[r2SCAN meta-GGA] HfMoN2 (Pnma): phonon mean free path at 50% cumulative lattice thermal conductivity at 300 K (BTE, r2SCAN) = 45.8 nm, 4-phonon to total scattering rate ratio for heat-carrying modes (phonon BTE, r2SCAN, 300 K) = 2.7 %, lattice thermal conductivity enhancement on isotopic purification at 300 K (r2SCAN) = 6.3 %
[r2SCAN meta-GGA] AgCuZnSnTe4 (I-4): phonon mean free path at 50% cumulative lattice thermal conductivity at 300 K (BTE, r2SCAN) = 118.8 nm, 4-phonon to total scattering rate ratio for heat-carrying modes (phonon BTE, r2SCAN, 300 K) = 19.0 %
[r2SCAN meta-GGA] In3AsTe3 (Cm): phonon mean free path at 50% cumulative lattice thermal conductivity at 300 K (BTE, r2SCAN) = 29.5 nm, 4-phonon to total scattering rate ratio for heat-carrying modes (phonon BTE, r2SCAN, 300 K) = 24.1 %, lattice thermal conductivity enhancement on isotopic purification at 300 K (r2SCAN) = 1.01 %
[r2SCAN+rVV10] Li4NpO5 (I4/m): phonon mean free path at 50% cumulative lattice thermal conductivity at 300 K (BTE, r2SCAN) = 28.7 nm, 4-phonon to total scattering rate ratio for heat-carrying modes (phonon BTE, r2SCAN, 300 K) = 9.2 %
[r2SCAN+rVV10] Sb2TeS2 (C2/m): phonon mean free path at 50% cumulative lattice thermal conductivity at 300 K (BTE, r2SCAN) = 8.1 nm, isotropic average of the lattice thermal conductivity tensor at 300 K without isotopic disorder (phonon Boltzmann equation, r2SCAN meta-GGA) = 1.04 W/m·K, 4-phonon to total scattering rate ratio for heat-carrying modes (phonon BTE, r2SCAN, 300 K) = 19.5 %, κ_L along the highest-κ direction at 300 K (r2SCAN, BTE) = 2.00 W/m·K
[r2SCAN+rVV10] SnSiTe3 (P-31m): phonon mean free path at 50% cumulative lattice thermal conductivity at 300 K (BTE, r2SCAN) = 34.3 nm, 4-phonon to total scattering rate ratio for heat-carrying modes (phonon BTE, r2SCAN, 300 K) = 6.6 %, relative increase in κ_ph at T = 300 K with all elements monoisotopic (r²SCAN including dispersion forces) = 1.2 %
[r2SCAN+rVV10] Cu2HgSnSe3S (Cm): phonon mean free path at 50% cumulative lattice thermal conductivity at 300 K (BTE, r2SCAN) = 53.2 nm, 4-phonon to total scattering rate ratio for heat-carrying modes (phonon BTE, r2SCAN, 300 K) = 27.5 %
[r2SCAN meta-GGA] Ca2Sc2Sn2O (I4/mmm): phonon mean free path at 50% cumulative lattice thermal conductivity at 300 K (BTE, r2SCAN) = 30.2 nm, 4-phonon to total scattering rate ratio for heat-carrying modes (phonon BTE, r2SCAN, 300 K) = 13.3 %